Computed values

When orthorhombic-I ZrO2 in Pbca is calculated with DFT-r2SCAN, the zirconium electric field gradient (Vzz) is 5.17 ×10²¹ V/m², the ηQ(Zr) is 0.13, the absolute value of the nuclear quadrupole coupling constant of zirconium is 22.0 MHz and the highest-frequency Zr NQR line is 6.58 MHz.